crystal & symmetry & theory & net magnetization [μB per atom] \\
\hline
SrMoF6 & R-3 & r²SCAN+U & 0.25 \\
Hf3ZrCo2 & Pmc21 & DFT (r2SCAN) & 0.00 \\
NiIrCo₂ & #22 & hybrid DFT (HSE06) & 1.47 \\
zirconium titanate (ZrTiO₄) & #18 & DFT (r2SCAN) & 0.00 \\
K₂CrBr₄ & #123 & r²SCAN+U+rVV10 & 0.00 \\
LiTi₂S₃Cl₃ & #162 & rev-vdW-DF2 & 0.00 \\
LaYMg₂Ni₈ & #160 & DFT (r2SCAN) & 0.10 \\
EuCl2 & Pnma & r²SCAN+rVV10 & 2.33 \\
ZnNi₄O₈ & #166 & r²SCAN+U & 0.00 \\
palladium sulfite (PdSO₃) & #12 & r²SCAN+rVV10 & 0.00 \\
GdI₂Br & #12 & r²SCAN+rVV10 & 0.00 \\
LiCuAl₂Se₄ & #82 & DFT (r2SCAN) & 0.00 \\